Crystal  Symmetry  Method  Result
orthorhombic Sc2Co2Sn  Immm  r²SCAN  mean Bader basin volume (Sc) 11.6 Å³; mean Bader basin volume (Co) 19.0 Å³; mean Bader basin volume (Sn) 25.2 Å³
tetragonal NH4AgWS4  I-4  r2SCAN+rVV10  mean Bader basin volume (Ag) 20.9 Å³; mean Bader basin volume (W) 14.4 Å³; mean Bader basin volume (N) 16.0 Å³; mean Bader basin volume (H) 3.1 Å³; mean Bader basin volume (S) 29.7 Å³
tetragonal C7H8N2  I-4  r2SCAN+rVV10  mean Bader basin volume (C) 10.4 Å³; mean Bader basin volume (H) 5.1 Å³; mean Bader basin volume (N) 17.1 Å³
CaAuIn6  P4/mmm  r²SCAN  mean Bader basin volume (Ca) 17.8 Å³; mean Bader basin volume (Au) 26.3 Å³; mean Bader basin volume (In) 27.7 Å³
tetragonal UPSe  P4/nmm  r²SCAN  mean Bader basin volume (U) 19.6 Å³; mean Bader basin volume (P) 19.9 Å³; mean Bader basin volume (Se) 25.9 Å³
LaSc2Co9  R-3m  r²SCAN  mean Bader basin volume (La) 19.0 Å³; mean Bader basin volume (Sc) 10.8 Å³; mean Bader basin volume (Co) 14.2 Å³
tetragonal Y2IrGa8  P4/mmm  r²SCAN  mean Bader basin volume (Y) 15.1 Å³; mean Bader basin volume (Ir) 22.6 Å³; mean Bader basin volume (Ga) 18.8 Å³
hexagonal Er5Ge3C  P6_3/mcm  r²SCAN  mean Bader basin volume (Er) 16.5 Å³; mean Bader basin volume (Ge) 31.5 Å³; mean Bader basin volume (C) 16.8 Å³
CaPdAuGe  P4/nmm  r²SCAN  mean Bader basin volume (Ca) 13.4 Å³; mean Bader basin volume (Pd) 19.1 Å³; mean Bader basin volume (Au) 29.4 Å³; mean Bader basin volume (Ge) 18.5 Å³
hexagonal LaCo3Ga2  P6/mmm  r²SCAN  mean Bader basin volume (La) 20.9 Å³; mean Bader basin volume (Co) 14.9 Å³; mean Bader basin volume (Ga) 14.6 Å³
orthorhombic NiHfSnS3  Cmcm  r2SCAN+rVV10  mean Bader basin volume (Ni) 11.5 Å³; mean Bader basin volume (Hf) 12.0 Å³; mean Bader basin volume (Sn) 23.4 Å³; mean Bader basin volume (S) 23.3 Å³
6H-Ba3SrTa2O9  -  r²SCAN  mean Bader basin volume (Ba) 24.7 Å³; mean Bader basin volume (Sr) 16.2 Å³; mean Bader basin volume (Ta) 9.2 Å³; mean Bader basin volume (O) 15.5 Å³
orthorhombic YRuGa4  Pmma  r²SCAN  mean Bader basin volume (Y) 16.1 Å³; mean Bader basin volume (Ru) 19.5 Å³; mean Bader basin volume (Ga) 17.8 Å³
orthorhombic SrRhCd2  Cmcm  r²SCAN  mean Bader basin volume (Sr) 19.8 Å³; mean Bader basin volume (Rh) 24.6 Å³; mean Bader basin volume (Cd) 25.1 Å³
orthorhombic niobium oxytrifluoride  Aem2  r2SCAN+rVV10  mean Bader basin volume (Nb) 8.9 Å³; mean Bader basin volume (O) 14.2 Å³; mean Bader basin volume (F) 13.5 Å³
PbAl2GeO6  C2/c  r²SCAN  mean Bader basin volume (Pb) 22.2 Å³; mean Bader basin volume (Al) 3.6 Å³; mean Bader basin volume (Ge) 7.7 Å³; mean Bader basin volume (O) 17.3 Å³
monoclinic Sc2ZrAg6  C2/m  r²SCAN  mean Bader basin volume (Sc) 11.6 Å³; mean Bader basin volume (Zr) 15.4 Å³; mean Bader basin volume (Ag) 21.9 Å³
monoclinic zinc molybdate  C2/c  r2SCAN+rVV10  mean Bader basin volume (Zn) 9.5 Å³; mean Bader basin volume (Mo) 9.0 Å³; mean Bader basin volume (O) 12.9 Å³
Ta4Nb5Au  P4/mmm  r²SCAN  mean Bader basin volume (Ta) 18.6 Å³; mean Bader basin volume (Nb) 16.7 Å³; mean Bader basin volume (Au) 21.9 Å³
rhombohedral YSc2Cu2Ga2  R-3m  r²SCAN  mean Bader basin volume (Y) 16.7 Å³; mean Bader basin volume (Sc) 13.2 Å³; mean Bader basin volume (Cu) 20.3 Å³; mean Bader basin volume (Ga) 25.1 Å³
orthorhombic Mn2FeGa3  Cmce  r²SCAN  mean Bader basin volume (Mn) 12.3 Å³; mean Bader basin volume (Fe) 12.8 Å³; mean Bader basin volume (Ga) 14.9 Å³
trigonal Zr3GeCN  P-3m1  r²SCAN  mean Bader basin volume (Zr) 12.9 Å³; mean Bader basin volume (Ge) 23.9 Å³; mean Bader basin volume (C) 14.3 Å³; mean Bader basin volume (N) 12.9 Å³
triclinic Sr3Ca5Mn3Fe5O24  P1  r2SCAN+U  mean Bader basin volume (Sr) 14.6 Å³; mean Bader basin volume (Ca) 11.3 Å³; mean Bader basin volume (Mn) 6.7 Å³; mean Bader basin volume (Fe) 6.6 Å³; mean Bader basin volume (O) 11.8 Å³
tetragonal spinel Mn2FeO4  -  r2SCAN+U  mean Bader basin volume (Mn) 8.0 Å³; mean Bader basin volume (Fe) 11.4 Å³; mean Bader basin volume (O) 12.5 Å³